Calculations on Cu2MgSnSe4 [I-4] with DFT (r2SCAN) yield a vibrational free energy (50 K) of 27 meV/atom, a vibrational free energy (100 K) of 22 meV/atom, a vibrational free energy (200 K) of -1 meV/atom, a vibrational free energy (298 K) of -35 meV/atom, a vibrational free energy (600 K) of -182 meV/atom and a vibrational free energy (1000 K) of -437 meV/atom. Calculations on the (210) surface of Co2Ge [Pnma] (ending in CoGe over Co) with DFT (r2SCAN) yield a surface energy of 1.4 J/m2.